First-principles data

Formula & Space group & Case & Theory & Remark & Result \\
\hline
C₁₂H₁₉Cl₃N₂O & P1, no. 1 & - & r2SCAN+rVV10 & - & energy above hull 175 meV/atom; cohesive energy 4.40 eV/atom; density 1.47 g/cm³ \\
GaTeCl & Pbca, no. 61 & - & HSE06+D3 & - & calculated band gap 3.27 eV \\
Al₄Ta & I4/m, no. 87 & - & r2SCAN & elastically unstable & density 6.00 g/cm³ \\
Ni₃Sr₄As & Pmm2, no. 25 & with the lattice vectors of Sr₄Ni₃P & r2SCAN & - & calculated band gap 0.00 eV \\
InAgSrF₆ & P4₂nm, no. 102 & - & r2SCAN & - & energy above hull 66 meV/atom; cohesive energy 4.25 eV/atom; density 4.60 g/cm³ \\
sodium tetrahydroborate & P4₂/nmc, no. 137 & - & r2SCAN & - & rms displacement along one axis at 0 K (Na) 0.081 Å; rms displacement along one axis at 0 K (B) 0.083 Å; rms displacement along one axis at 0 K (H) 0.162 Å \\
Ga₂Zn₄Ba₃ & C2/m, no. 12 & - & r2SCAN & - & absorption of a small sphere in water (400 to 700 nm) 28 μm²/μm³; absorption of a small sphere in water (700 to 1350 nm) 6.5 μm²/μm³ \\
SnMg₂SiP₄ & I4̄, no. 82 & Al replacing Sn, at the allowed chemical potentials that minimize its formation energy & r2SCAN with HSE06 band edges & further charges may be stable & formation energy with Fermi level at valence band top (charge +1) 1.66 eV; formation energy with Fermi level at valence band top (charge 0) 1.43 eV; formation energy with Fermi level at valence band top (charge -1) 1.70 eV \\
MoW₂Se₂S₄ & P6̄m2, no. 187 & - & r2SCAN+rVV10 & - & percent change of axes for 1 percent of volume (a) 0.11; percent change of axes for 1 percent of volume (c) 0.79 \\
BaZnBO₃F & P6̄, no. 174 & Zn(2p) photoemission peak, reference: zinc, in space group 194 & r2SCAN & - & binding energy from the valence band top 1019.91 eV; binding energy shift -1.89 eV; initial state part of the shift -4.47 eV; screening part of the shift 2.59 eV \\
GeSiBr & P-3m1 & temperature: 300, bands: hse06, carriers: electrons, doping: 19 & AMSET (r2SCAN's bands fitted to HSE06's, with spin-orbit coupling) & - & Seebeck coefficient with 10¹⁹ electrons per cm³ at 300 K by AMSET -265 μV/K \\
TiMg₃BaN₄ & Cm, no. 8 & C replacing N, site 2a: 0.62 0 0.37 & r2SCAN with HSE06 band edges & - & unpaired electrons (charge +1) 2; unpaired electrons (charge 0) 1; unpaired electrons (charge -1) 0.00 \\